Computed values

Mg3CoAu2 (P4/mmm) by DFT (r2SCAN) => cell volume 96.09 Å³, number of atoms in the cell 6, volume per atom 16.01 Å³
Ta<sub>4</sub>Se<sub>9</sub>S<sub>3</sub> (Pm) by rev-vdW-DF2 => cell volume 333.1 Å³, number of formula units Z 1
platinum aluminum oxide (PtAlO<sub>2</sub>) (R-3m) by DFT (LDA) => cell volume (hexagonal axes) 120.6 Å³, number of formula units Z 3
Cd<sub>3</sub>Se<sub>2</sub>Te (P3m1) by PET-OMat-S (machine-learned potential) => cell volume (Z = 1) 191.9 Å³